Calculated properties

We ran r²SCAN with spin-orbit coupling, by independent particles and with the shift to HSE06's gap, at 589 nm on SrBi₂O₆ (space group No. 162) (gap: HSE06, wavelength: 589, thickness: 500) and found that its refractive index at 589 nm, if that lies below the direct gap with spin-orbit coupling is 2.10 and its birefringence at 589 nm, if that lies below the direct gap with spin-orbit coupling is 0.085.